compound	space group	functional	result
MgLuScIn	F-43m, #216	SG4	conventional cell volume (16 atoms) 368.0 Å³; volume per atom 23.00 Å³
CdSnO3	P21/m	HSE06	conventional cell volume 150.9 Å³; number of formula units Z 2
Li3BaC2	C2/m	PBEsol	conventional cell volume (24 atoms) 465.8 Å³
InAl2Se3	C2/m, #12	r²SCAN+D3(BJ)	conventional cell volume (Z = 4) 638.4 Å³
B-type Sc2O3	C2/m	rigid-ion Morse (force field)	conventional cell volume 347.5 Å³; number of formula units Z 6
Hf3ZnN	Cmcm	r²SCAN+rVV10	conventional cell volume 323.0 Å³; number of atoms in the cell 20; volume per atom 16.15 Å³
AgTiNS	Pmmn	r²SCANh	conventional cell volume (8 atoms) 117.6 Å³
C3H5AuFN	P21/m	r²SCAN+D4+SOC	conventional cell volume 229.7 Å³; number of formula units Z 2
Sr2PdLiN	P4/mmm, #123	PBEsol	conventional cell volume 104.2 Å³; number of atoms in the cell 5
AlAgZn	P-6m2, #187	AM05	conventional cell volume (Z = 1) 47.97 Å³
ZnIn2	I4/mcm	PBE	conventional cell volume (12 atoms) 279.3 Å³
LaY3O4Br2I2	I4mm, #107	r²SCAN+D3(BJ)	conventional cell volume 540.9 Å³; number of atoms in the cell 24
Sr3Sc2O6	I4/mmm	PET-MAD-S 1.6+D3(BJ) (machine-learned potential)	conventional cell volume 326.8 Å³; number of formula units Z 2
TiCrC2	P63/mmc	PBEsol	conventional cell volume 70.96 Å³; number of atoms in the cell 8
CsAgF3	I4/mcm, #140	PBE	conventional cell volume 379.1 Å³; number of atoms in the cell 20
A-type lutetium oxide	P-3m1, #164	r²SCAN	conventional cell volume (Z = 1) 63.95 Å³